{"formula": "antifluorite Li2Se", "xc": "MS2", "conventional cell volume [Å³]": 210.1, "number of atoms in the cell": 12, "volume per atom [Å³]": 17.51}
{"formula": "VTiC2", "sg": "P-6m2", "xc": "DFT-PBE", "conventional cell volume [Å³]": 45.19, "number of atoms in the cell": 4}
{"formula": "intermetallic Ca2PtGa3", "sg": "Cm", "xc": "DFT-r2SCAN", "conventional cell volume [Å³]": 246.7, "number of atoms in the cell": 12}
{"formula": "Cs2Ni2As2O3(AsO4)2", "sg": "P1", "xc": "r2SCAN+U", "conventional cell volume [Å³]": 338.4, "number of formula units Z": 1, "volume per atom [Å³]": 17.81}
{"formula": "HfTi2VN4 (hafnium titanium vanadium nitride)", "sg": "P3m1", "xc": "DFT (LDA)", "conventional cell volume (8 atoms) [Å³]": 75.10}
{"formula": "kesterite Ag2ZnSnS4", "xc": "DFT-HSE06", "conventional cell volume (16 atoms) [Å³]": 372.7, "volume per atom [Å³]": 23.29}
{"formula": "SrCu4Al6", "sg": "P-6m2", "xc": "DFT-r2SCAN", "conventional cell volume [Å³]": 175.7, "number of atoms in the cell": 11}
{"formula": "eta′-Cu6Sn5", "xc": "B3LYP", "conventional cell volume (44 atoms) [Å³]": 843.5, "volume per atom [Å³]": 19.17}